Computed values

We ran GGA-PBEsol on ZnBa2 (space group Amm2, no. 38) and found that its unit cell volume is 261.9 Å³ and its number of atoms in the cell is 6. When AlGaNAs (space group P3m1, no. 156) is calculated with PET-OMAD-S (machine-learned potential), the unit cell volume is 66.08 Å³ and the number of formula units Z is 1. When Ni3Ge (space group Fm-3m, no. 225) is calculated with r²SCAN, the unit cell volume is 177.3 Å³ and the number of formula units Z is 4. We ran GGA-PBEsol on KH2N (space group P21/m) and found that its unit cell volume (8 atoms) is 101.6 Å³ and its volume per atom is 12.70 Å³. We ran r²SCAN+rVV10 on Pd2IBrCl2 (space group Pc) and found that its unit cell volume is 307.9 Å³ and its number of atoms in the cell is 12. When Ta2RuCu (space group P4mm) is calculated with GGA-PBEsol, the unit cell volume (4 atoms) is 60.40 Å³. We ran r²SCAN on Co3LuB2 (space group P6/mmm, no. 191) and found that its unit cell volume is 62.64 Å³ and its number of atoms in the cell is 6. When Sn2OF5 (space group C2/m, no. 12) is calculated with r²SCAN, the unit cell volume is 457.9 Å³ and the number of formula units Z is 4. When SnGeSi2O8 (space group C2) is calculated with r²SCAN, the unit cell volume (24 atoms) is 362.3 Å³ and the volume per atom is 15.10 Å³. When SiGe (space group I-4m2, no. 119) is calculated with MACE-MPA-0 (machine-learned potential), the unit cell volume is 260.5 Å³ and the number of formula units Z is 6. We ran r²SCAN on Zr2SiAsSe2 (space group P-4m2, no. 115) and found that its unit cell volume (6 atoms) is 115.0 Å³. We ran r²SCAN+rVV10 on ThRb2I4Cl2 (space group I4/mmm, no. 139) and found that its unit cell volume (Z = 2) is 741.1 Å³ and its volume per atom is 41.17 Å³. When AlNiRuSc (space group F-43m, no. 216) is calculated with HSE, the unit cell volume (Z = 4) is 225.0 Å³ and the volume per atom is 14.06 Å³. We ran r²SCAN on cesium hexafluorohafnate (space group P-3m1, no. 164) and found that its unit cell volume (Z = 1) is 175.8 Å³. We ran r²SCAN+rVV10 on AuBaLi2 (space group R3m, no. 160) and found that its unit cell volume (hexagonal axes, 12 atoms) is 320.8 Å³. When tin dichloride difluoride (space group Cmce, no. 64) is calculated with r²SCAN+rVV10, the unit cell volume is 448.2 Å³ and the number of atoms in the cell is 20. We ran r²SCAN on Na2CuAsSe4 (space group I-42m) and found that its unit cell volume is 423.7 Å³ and its number of atoms in the cell is 16. When Zr17Li28N32 (space group Cm, no. 8) is calculated with r²SCAN, the unit cell volume (Z = 2) is 1623 Å³. We ran r²SCAN on Cu2Au2YSr (space group P-3m1, no. 164) and found that its unit cell volume (Z = 1) is 131.9 Å³. When KAgAu2Se2 (space group C2/m) is calculated with r²SCAN, the unit cell volume is 346.0 Å³ and the number of atoms in the cell is 12. We ran LDA on Pb2K2Se5 (space group C2/c, no. 15) and found that its unit cell volume is 979.6 Å³ and its number of formula units Z is 4. We ran r²SCAN on Cu2ZnGa2S5 (space group C222) and found that its unit cell volume is 750.8 Å³ and its number of formula units Z is 4. When ZrSiP2 (space group Pm, no. 6) is calculated with r²SCAN, the unit cell volume is 67.89 Å³ and the number of atoms in the cell is 4. We ran PET-OMAD-S (machine-learned potential) on Pt2MoW (space group Pmm2, no. 25) and found that its unit cell volume is 59.82 Å³ and its number of formula units Z is 1. We ran r²SCAN on Sc4GeAsTe2 (space group P2/m, no. 10) and found that its unit cell volume is 185.0 Å³, its number of atoms in the cell is 8 and its volume per atom is 23.13 Å³. When B20 CoGe (space group P213) is calculated with PET-OMAD-S (machine-learned potential), the unit cell volume (Z = 4) is 95.14 Å³ and the volume per atom is 11.89 Å³. When Al3As2Sb (space group I-4m2) is calculated with AM05, the unit cell volume (Z = 2) is 300.5 Å³. When MoHf2Ge2 (space group P4/mbm, no. 127) is calculated with PET-OMat-S (machine-learned potential), the unit cell volume is 175.7 Å³ and the number of atoms in the cell is 10. We ran MACE-MPA-0 (machine-learned potential) on FeCoPtNi (space group Pmmm) and found that its unit cell volume (4 atoms) is 50.42 Å³. When Ag2BeSiTe4 (space group I-42m, no. 121) is calculated with SCAN0, the unit cell volume is 442.2 Å³ and the number of formula units Z is 2. We ran Stillinger-Weber (force field) on ZnCd4S2Te3 (space group R3m) and found that its unit cell volume (hexagonal axes, 30 atoms) is 869.5 Å³. We ran PET-OMat-S (machine-learned potential) on Al4Ni (space group I4/m, no. 87) and found that its unit cell volume is 145.7 Å³ and its number of formula units Z is 2.